Simulation summary

| Formula | Space group | System | experimental value | Theory | Result |
|---|---|---|---|---|---|
| TmRu3B2 | P6/mmm | 99Ru Mössbauer spectrum | - | r²SCAN | Ru isomer shift relative to Ru metal -0.16 mm/s; nuclear quadrupole coupling constant of ruthenium -0.53 mm/s; main component V_zz of the EFG tensor at Ru -6.89 ×10²¹ V/m²; Ru quadrupolar asymmetry parameter η_Q 0.74 |
| ScMg7 | P-43m, no. 215 | - | - | r²SCAN | average volume per atom 22.8 Å^3/atom |
| trirutile Cr2WO6 | - | - | - | GW (G0W0@r2SCAN) | theoretical electronic band gap 2.03 eV |
| WNi3Pd2 | Cmmm, no. 65 | - | - | r²SCAN | average QTAIM charge of W 0.98 e; average QTAIM charge of Ni -0.04 e; average QTAIM charge of Pd -0.43 e |
| MgPb3S3Se | R3m, no. 160 | - | - | WC | theoretical electronic band gap 0.28 eV |
| C4H5N3O2 | P1 | at 2 GPa | - | HSE12 | theoretical direct gap E_g,dir 3.477 eV |
| C12H19NO4 | P21 | - | - | r2SCAN+rVV10 | d_NN(H–O) 0.98 Å; d_NN(H–N) 1.04 Å; d_NN(C–H) 1.08 Å; d_NN(C–O) 1.25 Å; closest C–C contact distance 1.39 Å |
| 1T-platinum diselenide | P-3m1, no. 164 | 300 K | thermal conductivity 39.3 W/(m K) (in the basal plane, 119 nm thick flake, from Eg mode, optothermal Raman) | r2SCAN+rVV10 | lattice thermal conductivity κ_L 37 W m-1 K-1; isotopically pure lattice thermal conductivity 39 W m-1 K-1; κ_ph with boundary scattering for 100 nm grains 18 W m-1 K-1; thermal diffusivity due to phonons 20 mm²/s; isochoric heat capacity per unit volume 1.85 MJ/(m³ K); heat-capacity-weighted anharmonic phonon linewidth as a percentage of frequency 0.31 |